{"compound": "MgZn2", "space_group": "I41/amd", "method": "Meep, on r²SCAN", "extinction ratio of the wire-grid polariser at a wavelength of 248 nm [dB]": 13.2, "TM transmittance of the wire-grid polarizer at 248 nm [%]": 47}